First-principles data

With r²SCAN+rVV10 shifted to the HSE06 gap, we obtain for GeSi2H (space group P-3m1) a calculated energy difference ΔE (absorption onset minus band gap) of 0.26 eV, a photon energy at which the direct absorption coefficient reaches 10 μm⁻¹ of 3.08 eV, a direct-transition absorption coefficient α(589 nm) of 0.53 per μm and a theoretical maximum power conversion efficiency of a 0.5 μm thick solar cell from direct absorption of 16.7 %.